First-principles data

crystal & case & functional & VBM depth below vacuum [eV] \\
\hline
LaFI$_2$ & 2D slab & r2SCAN+D3(BJ) & 6.8 \\